Calculated properties

Crystal & Space group & Functional & Remark & Result \\
\hline
Ir2Ni2SiGe3 & Pm & AM05 & - & conventional cell volume 111.3 Å³; number of formula units Z 1 \\
L12 Ni$_3$Ga & - & OFR2 & - & unit cell volume (Z = 1) 44.00 Å³; volume per atom 11.00 Å³ \\
AgScSe2 & R3m & r2SCAN+rVV10 & - & cell volume V (hexagonal axes, Z = 3) 281.0 Å³ \\
Zr$_4$InN & P2/m & DFT-r2SCAN & - & unit-cell volume 235.1 Å³; number of formula units Z 2; volume per atom 19.59 Å³ \\
NaLi$_2$Au$_3$C$_6$ & R32 & DFT-r2SCAN & - & cell volume (hexagonal axes, Z = 3) 642.6 Å³ \\
diamond cubic Si & Fd-3m & MACE-MPA-0 (machine-learned potential) & - & unit cell volume 163.4 Å³; number of atoms in the cell 8 \\
rhombohedral aluminium carbide & R$\bar{3}$m & DFT-PBE & - & unit cell volume (hexagonal axes) 244.9 Å³; number of atoms in the cell 21; volume per atom 11.66 Å³ \\
PdAu & R$\bar{3}$m & vdW-DF-cx & - & volume of the conventional unit cell (hexagonal axes, Z = 3) 95.20 Å³ \\
NaBa$_2$Pt & R$\bar{3}$m & DFT-r2SCAN & - & unit cell volume (hexagonal axes, Z = 3) 554.9 Å³; volume per atom 46.24 Å³ \\
TaWCo$_4$ & Cmmm & EAM (force field) & doubtful: it relaxed to a cell whose proportions differ from the given one's by over 8% & cell volume (Z = 2) 154.9 Å³ \\
Pr2ZrS5 & Pnma & DFT-r2SCAN & - & volume of the unit cell 702.1 Å³; number of formula units Z 4 \\
SrPb$_3$TiVO$_8$ & Amm2 & DFT-PBEsol & - & unit cell volume 377.3 Å³; number of formula units Z 2 \\